{"formula": "EuMg2Si2", "sg": "Fmmm, no. 69", "xc": "DFT (PBEsol)", "remark": "another spin order may be lower", "net magnetic moment per formula unit [μB]": 7.04}
{"formula": "CaAu8", "sg": "P-31m", "xc": "DFT (r2SCAN)", "net moment [μB per formula unit]": 0.00}
{"formula": "V3Te2", "sg": "I4/mmm, no. 139", "xc": "DFT (r2SCAN)", "remark": "the magnetic order is undecided", "total magnetic moment per formula unit [μB]": 1.58}
{"formula": "Li2USnTe4", "sg": "P2/m, no. 10", "xc": "r2SCAN+rVV10", "net magnetic moment [μB/formula unit]": 0.00}